DFT results

With r²SCAN+U, we obtain for NaFeO2 in P41212 a mn* parallel to the (001) plane of 12 mₑ and an electron m* (∥ c) of 9.2 mₑ.
Calculations on W5Si3 in I4/mcm with DFT (r2SCAN) yield a √⟨u²⟩ per Cartesian component for W at 298 K of 0.054 Å and a √⟨u²⟩ per Cartesian component for Si at 298 K of 0.064 Å.
Calculations on Ca11Cu4In9 in Cmmm with DFT (r2SCAN) yield a plasma energy of 3.55 eV, a √⟨v_F²⟩ of 5.33 ×10⁵ m/s, a figure of merit ρ0λ of 24.2 ×10⁻¹⁶ Ω m², a lowest plasma frequency ωp of 1.92 eV, a maximum plasma energy ħω_p of 5.39 eV and a ρλ along the most favorable axis of 12.0 ×10⁻¹⁶ Ω m².
Calculations on orthorhombic lanthanum lutetium oxide with r²SCAN shifted to the HSE06 gap yield a long-wavelength refractive index of 1.98, an electronic part of the relative permittivity (εel) of 3.92, a refractive index n (λ = 589 nm) of 2.01, an optical birefringence (λ → ∞) of 0.041, an optical anisotropy Δn (589 nm) of 0.043 and an Abbe number (νd) of 49.
Calculations on KVO3 in C2/c with r²SCAN+rVV10 yield a shear modulus of elasticity of 10 GPa and a Young's modulus of 27 GPa.
Calculations on C₆H₂₀CuMnO₁₆ in P1̄, #2 with r²SCAN+U+rVV10 yield an energy above hull (E_hull) of 48 meV per atom and a density of 2.10 g/cm3.
Calculations on Lu₃TlC in Pm3̄m, #221 (cell parameters taken from La₃TlC) with LAK yield a DOS within ~0.2 eV of EF of 0.143 states/eV per atom.
Calculations on MoMn₂Al₅ in I4/mmm, #139 (-4.5% strain along [100], no Poisson relaxation) with DFT (r2SCAN) yield a DOS within ~0.2 eV of EF of 0.431 states/eV per atom, a spin polarization near the Fermi level of 17.12 %, a maximum atom-resolved spin moment of 2.656 Bohr magnetons, a total energy per atom referenced to zero strain of 19.94 meV per atom and a longitudinal stress in uniaxial tension (+) or compression (−) of -10.50 GPa.
With DFT (r2SCAN), we obtain for CuHg2GaS4 in C2 a volume per atom of 22.0 Å³/atom.
With DFT (r2SCAN), we obtain for Y₃RuPt₂InSn₂ in Amm2, #38 a second-order elastic constant C44 of 47.9 GPa, a second-order elastic constant C55 of 56.9 GPa and a second-order elastic constant C66 of 56.2 GPa.
Calculations on Ti2Ni2AlBi in I-42d with DFT (r2SCAN) yield an energy separation between the two highest valence bands of 0.00 eV.
Calculations on CsCr₃O₈ in Pnma, #62 with r²SCAN+U yield a Curie-Weiss temperature θCW of -26 K.